DFT results

## ZnCu2V in P4/mmm
r2SCAN results
total magnetic moment per formula unit: 0.01 Bohr magnetons